Simulation summary

Sr3S2Se [P-3m1] by r2SCAN meta-GGA => standard entropy at 298.15 K 216.54 J/(mol K)